First-principles data

Ti2CuAl3 [R-3m], +2.25% biaxial strain in the (11-20) plane by TM => density of states within about 0.2 eV of the Fermi level 0.823 states/eV per atom, spin polarisation near the Fermi level -13.56 %, largest spin moment on one atom 0.328 μB, energy relative to the unstrained cell 13.06 meV/atom, mean in-plane stress, positive in tension 6.396 GPa
SiP [P6_3mc] by r²SCAN+D3(BJ) => density of states within about 0.2 eV of the Fermi level 0.274 states/eV per atom, mean Fermi velocity 8.068 10⁵ m/s, energy relative to the R-3m structure 226.7 meV/atom
Ti2Si [I4/mcm], using the Ti2Ge cell parameters by HSE06 => density of states within about 0.2 eV of the Fermi level 0.377 states/eV per atom, shear modulus (Hill average) 92.55 GPa, Young's modulus (Hill average) 224.5 GPa, elastic constant C11 243.8 GPa, elastic constant C12 92.89 GPa, elastic constant C13 57.55 GPa
YScSn [P4/nmm] by HSE06 => density of states within about 0.2 eV of the Fermi level 0.421 states/eV per atom
PdIrNi2Ge2 [P-6m2] by HSE06 => density of states within about 0.2 eV of the Fermi level 0.427 states/eV per atom
fcc Pd, (111)-oriented surface, film thickness 13.4 Å by PBEsol => density of states within about 0.2 eV of the Fermi level 2.310 states/eV per atom
antiperovskite Ni3ZnC, (001)-plane biaxial strain: +0.8% by r²SCAN-L => density of states within about 0.2 eV of the Fermi level 0.959 states/eV per atom, energy relative to the unstrained cell 1.640 meV/atom, mean in-plane stress, positive in tension 3.030 GPa
Ge3SSe3Te2 [P3m1], -1.2% biaxial strain in the (0001) plane by mBEEF => density of states within about 0.2 eV of the Fermi level 0.508 states/eV per atom
Sc3Pt2Ga [P4/mmm] by MS1 => density of states within about 0.2 eV of the Fermi level 0.470 states/eV per atom
NiAg2Al3 [P3m1], using the NiAg2In3 cell parameters by optPBE-vdW => density of states within about 0.2 eV of the Fermi level 0.445 states/eV per atom
Gd3ScO [Pm-3m], (001)-plane biaxial strain: +2.4% by HISS (remark: not the ground state) => density of states within about 0.2 eV of the Fermi level 0.402 states/eV per atom, spin polarisation near the Fermi level 37.26 %, largest spin moment on one atom 7.292 μB, energy relative to the unstrained cell 8.541 meV/atom, mean in-plane stress, positive in tension 2.241 GPa
Sc2Te [I4/mmm] by WC => density of states within about 0.2 eV of the Fermi level 0.978 states/eV per atom
La2PtPd [R-3m], (11-20) surface, 8.4 Å film by r2SCAN => density of states within about 0.2 eV of the Fermi level 0.715 states/eV per atom
Pd4AuIn [C2/m], P = 9 GPa by WC => density of states within about 0.2 eV of the Fermi level 0.466 states/eV per atom
PtTe [R-3m] by TASK => density of states within about 0.2 eV of the Fermi level 0.413 states/eV per atom, mean Fermi velocity 8.868 10⁵ m/s
NiCuTe [F-43m] by WC => density of states within about 0.2 eV of the Fermi level 0.506 states/eV per atom, mean Fermi velocity 6.081 10⁵ m/s
Rh4Al [I4/m], (110) surface, 12.6 Å film by r2SCAN => density of states within about 0.2 eV of the Fermi level 1.119 states/eV per atom
W2MoGeC4 [P3m1], using the W2MoSiC4 cell parameters by r²SCAN+rVV10 => density of states within about 0.2 eV of the Fermi level 0.449 states/eV per atom
GaAl2N2As [Cm] by r2SCAN => density of states within about 0.2 eV of the Fermi level 0.030 states/eV per atom
ZrFeIrIn [F-43m] by PBEsol => density of states within about 0.2 eV of the Fermi level 0.256 states/eV per atom, mean Fermi velocity 2.394 10⁵ m/s, shear modulus (Hill average) 91.37 GPa, Young's modulus (Hill average) 237.4 GPa, elastic constant C11 293.1 GPa, elastic constant C12 148.4 GPa
Ag4Zn2Ga5 [C2/m], (001) surface, 12.6 Å film by BEEF-vdW (remark: doubtful) => density of states within about 0.2 eV of the Fermi level 0.287 states/eV per atom
W4Rh [I4/m] by HSE06 => density of states within about 0.2 eV of the Fermi level 0.824 states/eV per atom
ordered Zr2.5Ti0.5Sn [I4/mmm], sheared by +4.5% between the [001] and [110] axes by PBEsol => density of states within about 0.2 eV of the Fermi level 1.240 states/eV per atom, energy relative to the unstrained cell 9.857 meV/atom, shear stress 3.332 GPa
CdSnSTe [Pmm2] by PBEsol => density of states within about 0.2 eV of the Fermi level 0.087 states/eV per atom, shear modulus (Hill average) 20.21 GPa, Young's modulus (Hill average) 51.41 GPa, Poisson's ratio (Hill average) 0.272, longitudinal speed of sound in a polycrystal 3.279 km/s, transverse speed of sound in a polycrystal 1.835 km/s
ScPdZnSn [F-43m] by r2SCAN => density of states within about 0.2 eV of the Fermi level 0.410 states/eV per atom, mean Fermi velocity 6.749 10⁵ m/s, Drude plasma energy (mean over directions) 5.501 eV, resistivity times mean free path, ρλ (mean over directions) 12.20 10⁻¹⁶ Ω m²
Cu2Al3 [P-3m1], using the Pt2Al3 cell parameters by PBEsol => density of states within about 0.2 eV of the Fermi level 0.333 states/eV per atom
ZnBiP [I212121] by PBEsol => density of states within about 0.2 eV of the Fermi level 0.034 states/eV per atom
NiCu2In4 [R-3m] by MS1 => density of states within about 0.2 eV of the Fermi level 0.421 states/eV per atom
CaCu6As2 [P4/mmm] by r2SCAN => density of states within about 0.2 eV of the Fermi level 0.300 states/eV per atom
Nb2VSe4Te2 [P3m1] by r²SCAN+D3(BJ) => density of states within about 0.2 eV of the Fermi level 0.737 states/eV per atom, spin polarisation near the Fermi level -3.22 %, largest spin moment on one atom 1.225 μB
NbRh5 [Cmmm], +2.4% biaxial strain in the (001) plane by LDA => density of states within about 0.2 eV of the Fermi level 0.920 states/eV per atom
BaCoO2H [P4/mmm] by LDA => density of states within about 0.2 eV of the Fermi level 0.657 states/eV per atom, spin polarisation near the Fermi level -63.50 %, largest spin moment on one atom 1.420 μB